Simulation summary

Crystal; Symmetry; System; measured; Method; Electronic specific heat coefficient [mJ/(mol K²)]
BaCaRu2O6; Pmn21; at 2.5 GPa; -; PBEsol+DMFT; 65.15
BFe; No. 187; -0.75% uniaxial strain along [1-100]; unstrained BFe (Pnma): Sommerfeld coefficient = 10.33 mJ/(mol K²); PBEsol+DMFT; 2.664
ordered NbSe1.5Te0.5; No. 187; -; -; PBEsol+DMFT; 11.112
NiP2V; No. 194; -; -; PBEsol+DMFT; 6.220